First-principles data

When Ni3Be4Si2 (#160) is calculated with PBEsol, the volume of the unit cell (hexagonal axes, 27 atoms) is 267.6 Å³. When CaLaCu4Si2 (P-6m2) is calculated with r2SCAN, the volume of the unit cell is 145.9 Å³ and the number of formula units Z is 1.